Computed values

At the HSE06 hybrid DFT level, tetragonal SrAuCuGe2 (#119) (+0.75% biaxial strain parallel to (001)) shows a lowest optical phonon at the zone centre (negative if imaginary) of 37.63 cm⁻¹.

According to HSE06 hybrid DFT, orthorhombic ordered Si0.5Ge0.125Sn0.375 (#25) (pressurized to 1 GPa) has a lowest optical phonon at the zone centre (negative if imaginary) of 68.66 cm⁻¹.

At the GGA-PBEsol level, tetragonal ordered AlP0.5As0.5 (#122) shows a lowest optical phonon at the zone centre (negative if imaginary) of 105.6 cm⁻¹, a mean electronic relative permittivity of 8.927 and a long-wavelength refractive index (mean over directions) of 2.988.

According to PET-OMat-S (machine-learned potential), rhombohedral In3S2 (#166) (fixed Sc3S2 cell) has a lowest optical phonon at the zone centre (negative if imaginary) of 81.30 cm⁻¹.

According to SevenNet-0 (machine-learned potential), trigonal CdZn3Se3Te (#156) (uniaxial [11-20] strain of -0.75%) has a lowest optical phonon at the zone centre (negative if imaginary) of 26.05 cm⁻¹.

At the GGA-PBEsol level, tetragonal SrCu2Se2 (#139) shows a lowest optical phonon at the zone centre (negative if imaginary) of 80.68 cm⁻¹.

At the r2SCAN+D3(BJ)-ATM level, Ba2SrSO6 (Fm-3m) shows a lowest optical phonon at the zone centre (negative if imaginary) of 118.0 cm⁻¹, a mean electronic relative permittivity of 3.849, a long-wavelength refractive index (mean over directions) of 1.962 and a birefringence (extraordinary less ordinary index) of 0.000.

At the HSE06 hybrid DFT level, rhombohedral VO (#166) shows a lowest optical phonon at the zone centre (negative if imaginary) of 348.2 cm⁻¹.

According to GGA-PBEsol, orthorhombic ordered In0.25Al0.75N (#38) (-1.5% biaxial strain parallel to (001)) has a lowest optical phonon at the zone centre (negative if imaginary) of 123.1 cm⁻¹, a mean lattice thermal conductivity at 300 K of 86.34 W/(m K) and a mean lattice thermal conductivity at 300 K with a single isotope of each element of 86.86 W/(m K).

At the GGA-PBEsol level, tetragonal TiTa2Mn (#123) shows a lowest optical phonon at the zone centre (negative if imaginary) of 101.8 cm⁻¹.

According to DFT-LDA, tetragonal Al2NP (#115) has a lowest optical phonon at the zone centre (negative if imaginary) of 107.3 cm⁻¹.

At the HSE06 hybrid DFT level, triclinic MgCdSeS (#1) shows a lowest optical phonon at the zone centre (negative if imaginary) of 42.63 cm⁻¹.

At the PET-MAD-S 1.6 (machine-learned potential) level, rhombohedral ordered InAs0.4P0.6 (#160) shows a lowest optical phonon at the zone centre (negative if imaginary) of 34.37 cm⁻¹.

At the r2SCAN meta-GGA level, 2H-SiC (P63mc) (+1.2% shear strain between [11-20] and [1-100]) shows a lowest optical phonon at the zone centre (negative if imaginary) of 270.5 cm⁻¹.

At the GGA-PBEsol level, monoclinic SrCaGe2Se4 (#10) shows a lowest optical phonon at the zone centre (negative if imaginary) of 38.11 cm⁻¹.

At the r2SCAN meta-GGA level, Na2YBiTe3Se (Pm) (-2% biaxial strain in the (010) plane) shows a lowest optical phonon at the zone centre (negative if imaginary) of 44.17 cm⁻¹, a mean electronic relative permittivity of 8.372 and a long-wavelength refractive index (mean over directions) of 2.893.

According to GGA-PBEsol, hexagonal Ti2RhPtGa2 (#187) has a lowest optical phonon at the zone centre (negative if imaginary) of 41.67 cm⁻¹.

At the GGA-PBEsol level, monoclinic KNaMg2Sn4O10F2 (#12) shows a lowest optical phonon at the zone centre (negative if imaginary) of 34.23 cm⁻¹, a mean electronic relative permittivity of 3.137 and a long-wavelength refractive index (mean over directions) of 1.771.

At the rigid-ion Morse (force field) level, SrZnO2 (Cmcm) shows a lowest optical phonon at the zone centre (negative if imaginary) of -38.94 cm⁻¹.

According to GGA-PBEsol, Si2SnGe (Cc) (-1% uniaxial strain along [001]) has a lowest optical phonon at the zone centre (negative if imaginary) of 67.65 cm⁻¹.

At the r2SCAN+D3(BJ) level, orthorhombic Al2PTaO8 (#65) shows a lowest optical phonon at the zone centre (negative if imaginary) of -118.8 cm⁻¹, a mean electronic relative permittivity of 3.974 and a long-wavelength refractive index (mean over directions) of 1.994.

At the PET-OMAD-S (machine-learned potential) level, orthorhombic Ga5N2As3 (#44) shows a lowest optical phonon at the zone centre (negative if imaginary) of 57.20 cm⁻¹.

At the HSE06 hybrid DFT level, BaLaZn2Si2 (P-3m1) shows a lowest optical phonon at the zone centre (negative if imaginary) of 72.73 cm⁻¹.

According to r2SCAN meta-GGA, orthorhombic TiV2Co6Sn3 (#71) (pressurized to 16 GPa) has a lowest optical phonon at the zone centre (negative if imaginary) of 78.51 cm⁻¹.